Computed values

[r2SCAN, with a whole hole] Al2 Cr3 V1 [No. 99], element: Al, hole: whole: σ_abs at the first Al K-edge XAS peak (FCH) = 0.244 Mb